Calculated properties

Crystal, Space group, Case, Functional, Remark, Result
NpTlRb2F8, "I-4m2, tetragonal", -, HSE, -, calculated direct band gap 2.36 eV
SnBeAg2Se4, "I-4, tetragonal", conduction electrons, r2SCAN + SOC, "The undoped crystal's own electrons and holes change the coefficient by 10 μV/K or more up to 10¹⁸ per cm³ at 900 K, and the second set's often at heavier doping and lower temperature too. Those values hang on the gap, and on giving electrons and holes the same relaxation time. r2SCAN usually makes a gap too narrow. HSE06 gives these bands a gap of 1.39 eV", 900 K Seebeck coefficient when doped to 1e+18 carriers per cubic centimeter -390 uV/K; 900 K Seebeck coefficient when doped to 1e+19 carriers per cubic centimeter -222 uV/K; 900 K Seebeck coefficient when doped to 1e+20 carriers per cubic centimeter -118 uV/K
Zn2TeS, "Cm, monoclinic", "F on the S site (FS), 2a site (0.92, 0, 0.28), most favorable growth conditions for the defect", r2SCAN with HSE06 band edges, -, ΔE_f(q = +1) with the Fermi energy at the VBM 0.16 eV; ΔE_f(q = 0) with the Fermi energy at the VBM 1.83 eV; ΔE_f(q = -1) with the Fermi energy at the VBM 2.77 eV
P6/mmm SrPd5(10-10) on Im-3m W(110), -, -, r2SCAN+rVV10, -, work of separation 4.54 J/m2; shortest interatomic distance across the interface 2.55 Å; contact potential across the interface 0.39 eV
Ca2PO3N, "Pnma, orthorhombic", conduction electrons, r2SCAN + SOC, -, 600 K Seebeck coefficient when doped to 1e+18 carriers per cubic centimeter -541 uV/K; 600 K Seebeck coefficient when doped to 1e+19 carriers per cubic centimeter -346 uV/K; 600 K Seebeck coefficient when doped to 1e+20 carriers per cubic centimeter -177 uV/K; 600 K Seebeck coefficient when doped to 1e+21 carriers per cubic centimeter -102 uV/K
B1 ScAs, -, conduction electrons, r2SCAN + SOC, "The undoped crystal's own electrons and holes change the coefficient by 10 μV/K or more up to 10²¹ per cm³ at 300 K, up to 10²¹ at 600 K and up to 10²¹ at 900 K, and the second set's often at heavier doping and lower temperature too. Those values hang on the overlap, and on giving electrons and holes the same relaxation time. r2SCAN can close a real gap. HSE06 gives these bands no gap", maximum power factor divided by relaxation time at 300 K 0.90 ×10¹⁰ W/(m K² s); maximum power factor divided by relaxation time at 600 K 3.5 ×10¹⁰ W/(m K² s); maximum power factor divided by relaxation time at 900 K 7.5 ×10¹⁰ W/(m K² s)
Co6VTi5, "Immm, orthorhombic", -, r²SCAN, -, magnetic polarization J 0.51 T; spin polarisation P(E_F) 68 %
CdGa2SnAs4, I-42m, "(110) surface, ending in half a plane of Ga2As2 over CdSnAs2", r2SCAN+rVV10, -, surface energy γ 1.10 J/m2